First-principles data

According to r²SCAN, CsO (Cmce, No. 64) (+2.25% strain applied along the [010] axis) has a static k value of 8.8.
According to r²SCAN, MgHfF6 (C2/m, No. 12) (lattice fixed to that of MgTiF6) has a static k value of 5.7.
According to r²SCAN and r²SCAN+rVV10, Bi2O2(C4O4) (C2/m, No. 12) has a static k value of 14.9.
At the r²SCAN level, Sr2AuO2Br (R-3m, No. 166) (lattice fixed to that of Ba2AuO2Br) shows a static k value of 12.5.
At the PBEsol level, Si2GeO6 (Cc, No. 9) shows a static k value of 5.1.
According to HSE06, perovskite LaLuO3 has a static k value of 32.2. In the lab, LaLuO3 (Pnma) shows a static permittivity of 22 (perovskite, single crystal).
At the r²SCAN and r²SCAN+rVV10 level, CdSnAsP (I212121, No. 24) shows a static k value of 15.0.
At the r²SCAN level, Sr2ZrSnO6 (P21/c, No. 14) shows a static k value of 21.2.
According to r²SCAN, CaAl2O4 (P21/m) has a static k value of 9.8.
At the PBEsol level, BeO (F-43m, No. 216) shows a static k value of 7.0. As measured, BeO (P63mc) has a static permittivity of 6.7 (at 10 GHz).
At the r²SCAN level, KLi2VO4 (I-42m) (at 2.5 GPa) shows a static k value of 7.4.
At the r²SCAN level, KSnF3 (P21/m) shows a static k value of 9.8.